{"formula": "CuAsSe", "sg": "Cmc2_1, no. 36", "xc": "r2SCAN+rVV10", "volume of the unit cell (24 atoms) [Å³]": 507.4}
{"formula": "rhombohedral molybdenum disulfide", "xc": "SevenNet-l3i5+D3(BJ) (machine-learned potential)", "unit-cell volume (hexagonal axes, 9 atoms) [Å³]": 156.1, "volume per atom [Å³]": 17.35}
{"formula": "HBO2", "sg": "P1", "xc": "DFT (r2SCAN)", "unit cell volume (Z = 4) [Å³]": 111.0}
{"formula": "AuAg3", "sg": "I4/mmm, no. 139", "xc": "DFT-PBEsol", "unit cell volume [Å³]": 133.7, "number of atoms in the cell": 8}
{"formula": "Ag2CdSe4", "sg": "I4_1/a, no. 88", "xc": "hybrid DFT (HSE06)", "unit cell volume [Å³]": 649.5, "number of formula units Z": 4}
{"formula": "TiRhCuGa", "sg": "F-43m, no. 216", "xc": "PET-OMat-S (machine-learned potential)", "unit cell volume [Å³]": 226.3, "number of atoms in the cell": 16}
{"formula": "InGaSb2", "sg": "P3m1", "xc": "DFT (LDA)", "unit cell volume [Å³]": 123.0, "number of atoms in the cell": 4}
{"formula": "NbCo5PtAl", "sg": "Amm2, no. 38", "xc": "DFT-PBEsol", "unit cell volume (Z = 2) [Å³]": 192.2, "volume per atom [Å³]": 12.02}
{"formula": "AlW2Ti", "sg": "Imm2, no. 44", "xc": "DFT (r2SCAN)", "cell volume [Å³]": 126.6, "number of formula units Z": 2}
{"formula": "Ti2HfMo2", "sg": "R-3m, no. 166", "xc": "DFT-PBEsol", "volume of the conventional unit cell (hexagonal axes, Z = 3) [Å³]": 250.9}
{"formula": "LaNi2In", "sg": "Pmma, no. 51", "xc": "SevenNet-l3i5 (machine-learned potential)", "unit cell volume (8 atoms) [Å³]": 156.4}
{"formula": "Ag2CuAl4", "sg": "P4/mmm", "xc": "PET-MAD-S 1.6 (machine-learned potential)", "cell volume (7 atoms) [Å³]": 114.1}
{"formula": "HfZrTiN3", "sg": "P-3m1, no. 164", "xc": "DFT-PBEsol", "unit cell volume [Å³]": 130.3, "number of atoms in the cell": 12}
{"formula": "Zr3CdB4", "sg": "P-6m2, no. 187", "xc": "DFT (r2SCAN)", "unit cell volume [Å³]": 107.0, "number of formula units Z": 1, "volume per atom [Å³]": 13.37}
{"formula": "S (sulfur)", "sg": "P3_121, no. 152", "xc": "PBE+D3", "cell volume (3 atoms) [Å³]": 77.24, "volume per atom [Å³]": 25.75}
{"formula": "InPd4NiSn2", "sg": "Amm2", "xc": "MACE-MPA-0 (machine-learned potential)", "unit cell volume (Z = 2) [Å³]": 270.6}
{"formula": "ullmannite-type IrBiS", "xc": "DFT (r2SCAN)", "unit cell volume [Å³]": 236.6, "number of formula units Z": 4}
{"formula": "K3CoO4", "sg": "I-42m, no. 121", "xc": "r2SCAN+U", "unit cell volume (Z = 2) [Å³]": 288.0, "volume per atom [Å³]": 18.00}
{"formula": "CoIr3", "sg": "Pmmm, no. 47", "xc": "DFT-PBE", "unit-cell volume (Z = 1) [Å³]": 54.73, "volume per atom [Å³]": 13.68}
{"formula": "Hf3ZrO8", "sg": "P-4m2, no. 115", "xc": "DFT-PBEsol", "unit-cell volume [Å³]": 130.6, "number of atoms in the cell": 12, "volume per atom [Å³]": 10.88}
{"formula": "GeBi2Te4", "sg": "I-4m2, no. 119", "xc": "PET-MAD-S 1.6 (machine-learned potential)", "unit cell volume (14 atoms) [Å³]": 471.7}
{"formula": "HfTiNbSnB5", "sg": "Cmcm, no. 63", "xc": "DFT (r2SCAN)", "conventional cell volume (Z = 4) [Å³]": 415.8, "volume per atom [Å³]": 11.55}
{"formula": "Sc2Mg", "sg": "Cmcm, no. 63", "xc": "DFT (r2SCAN)", "volume of the conventional unit cell (Z = 4) [Å³]": 287.5}
{"formula": "FeSi2", "sg": "P4/mmm", "xc": "DFT (r2SCAN)", "volume of the conventional unit cell (Z = 1) [Å³]": 36.69}